Task: estimate the HSE result for monoclinic Ga$_4$HfO$_8$ (No. 12).
Answer: total magnetic moment 0.00 μB per formula unit

Q: What does rev-vdW-DF2 give for tetragonal Sr$_2$HI$_2$ (No. 115) (remark: the magnetic order is undecided)?
A: The magnetic moment is 1.0 μB per formula unit.

Q: What does GGA-PBEsol give for V$_2$SnC MAX phase?
A: The total spin moment per formula unit is 0.00 μB.

Task: estimate the WC result for cubic AgCuCoSn (No. 216) (remark: another spin order may be lower).
Answer: magnetic moment 0.54 μB/formula unit

Q: What does r²SCAN give for TiH3 (Fm-3m)?
A: The total magnetic moment is 0.5 μB per formula unit.

Task: estimate the r2SCAN+U result for monoclinic AgTiF$_6$ (No. 5) (remark: the magnetic order is undecided).
Answer: magnetic moment 1.00 μB per formula unit

Q: What does r²SCAN give for monoclinic Gd$_5$Ni$_2$ (No. 15)?
A: The net magnetic moment is 39.24 μB per formula unit.

Task: estimate the r2SCAN+rVV10 result for RbLiO (P21/m).
Answer: total spin moment per formula unit 0.00 μB

Task: estimate the GGA-PBEsol result for monoclinic Zr$_5$CrN$_6$ (No. 12) (remark: not the ground state).
Answer: total magnetic moment 2.60 μB per formula unit

Task: estimate the GGA-PBEsol result for Ru3Cu2Co7 (P3m1) (remark: another spin order may be lower).
Answer: net magnetic moment 10.14 μB/formula unit

Task: estimate the r²SCAN result for orthorhombic Mo$_4$N$_3$ (No. 44).
Answer: net magnetic moment per f.u. 0.00 μB

Q: What does r²SCAN give for tetragonal LaMgSi (No. 129)?
A: The total magnetic moment per formula unit is 0.80 μB.

Q: What does GGA-PBEsol give for monoclinic Mg$_2$Al$_2$FeS$_6$ (No. 12) (remark: another spin order may be lower)?
A: The total spin moment per formula unit is 4.00 μB.

Q: What does r²SCAN give for Ba2MnMoO6 (Fm-3m) (remark: other calculations of this phase find no net moment)?
A: The magnetic moment per formula unit is 5.00 μB.

Q: What does r²SCAN give for hexagonal CsKCO$_3$ (No. 194)?
A: The magnetic moment is 0.00 μB/formula unit.

Task: estimate the r²SCAN result for hexagonal La$_5$Pb$_3$C (No. 193) (remark: the magnetic order is undecided).
Answer: total magnetization 1.10 μB per formula unit

Q: What does r²SCAN give for tetragonal RaMgPt$_2$ (No. 140)?
A: The total spin moment per formula unit is 0.00 μB.

Q: What does r²SCAN give for tetragonal CoPdNi$_2$ (No. 123)?
A: The net magnetic moment is 3.66 μB per formula unit.

Task: estimate the r²SCAN result for trigonal SrCdBiH (No. 156).
Answer: net magnetic moment 0.00 μB/formula unit

Task: estimate the r2SCAN+rVV10 result for stannite-type CuZn$_2$InSe$_4$.
Answer: magnetic moment per formula unit 0.00 μB

Task: estimate the HSE result for KPt4O8 (C2/m).
Answer: magnetic moment per formula unit 0.00 μB

Q: What does r²SCAN give for tetragonal FeNi$_4$ (No. 87)?
A: The net magnetic moment is 5.82 μB per formula unit.

Q: What does r2SCAN+U give for tetragonal BiFeO$_3$?
A: The magnetic moment is 0.00 μB per formula unit.

Q: What does r²SCAN give for cubic BaZnH$_4$ (No. 216)?
A: The magnetic moment per formula unit is 0.00 μB.

Q: What does r2SCAN+U give for monoclinic Cu$_4$FeAl$_3$O$_8$ (No. 10)?
A: The total spin moment per formula unit is 0.00 μB.

Task: estimate the r2SCAN+rVV10 result for TlHg2AsBr2 (I-42d).
Answer: magnetic moment per formula unit 0.00 μB

Q: What does r2SCAN+rVV10 give for InSeF (P3m1)?
A: The magnetic moment per formula unit is 0.00 μB.

Q: What does r²SCAN give for orthorhombic GaZr$_3$N$_3$ (No. 57)?
A: The magnetic moment per formula unit is 0.00 μB.

Q: What does HSE06+D3 give for triclinic RhMo$_2$Te$_4$ (No. 2)?
A: The magnetic moment is 0.00 μB per formula unit.

Q: What does r²SCAN give for cubic MnAs$_2$ (No. 205)?
A: The net magnetic moment is 3.01 μB per formula unit.

Task: estimate the r2SCAN+rVV10 result for orthorhombic B$_2$Te$_3$ (No. 44).
Answer: net moment 0.00 μB/formula unit

Q: What does r²SCAN give for MnRePt6Ni (Fmm2) (remark: doubtful; another spin order may be lower)?
A: The magnetic moment is 3.29 μB per formula unit.